{"compound": "a-Si42.86N57.14", "system": "rhodium substitutional on silicon, site average", "method": "HSE", "remark": "this method missed its lab check in oxides; a learned potential made the glass", "vertical charge transition level above the VBM, charge -3 to -2 [eV]": 2.11, "energy separation from the vertical -3 → -2 level up to the conduction band edge [eV]": 2.09}